First-principles data

We ran DFT (PBE) on Co3Fe6Ti [Cmmm] and found that its crystallographic density Dx is 7.86 g cm⁻³, its formation energy with respect to competing phases is 27 meV/atom, its atomization energy per atom is 5.09 eV per atom and its total density of states (TDOS) at EF is 0.49 per eV per atom.

When BAl2N3 [P63mc] is calculated with DFT (PBE), the hole effective mass (harmonic mean over directions) is 0.763 m_0.

When zinc-blende CdTe [F-43m] (+3% biaxial strain in the (001) plane) is calculated with DFT (PBEsol), the total energy per atom referenced to zero strain is 7.139 meV/atom and the average in-plane normal stress (+ tensile, − compressive) is 1.140 GPa.

Experiment gives Cs3Sb (cubic, Fm-3m) a density of 4.4 g/cm³. When Cs3Sb [P63/m] is calculated with r2SCAN+rVV10, the crystallographic density Dx is 3.70 g cm⁻³, the atomization energy per atom is 1.79 eV per atom and the total density of states (TDOS) at EF is 0.132 per eV per atom.

We ran r2SCAN+rVV10 on LiRbCl2 [P4/nmm] (remark: without LO-TO splitting) and found that its highest phonon wavenumber at q = 0 (without LO–TO splitting) is 408 cm^-1.

We ran r2SCAN+rVV10 on Ca3RuC4N4 [P1] and found that its crystallographic density Dx is 2.95 g cm⁻³ and its atomization energy per atom is 5.84 eV per atom.

When magnesium thiocyanate (Mg(SCN)2) [C2/m] is calculated with r2SCAN+rVV10, the heat of formation is -0.3 eV per atom.

When MnLa2O4 [Cmce] (double counting: following, kelvin: 600) is calculated with PBEsol+DMFT at 600 K, the magnetic-ion share of the DMFT DOS at the gap edge where that share is smaller (0 if gapless or if a wide band sets the gap) is 1 %.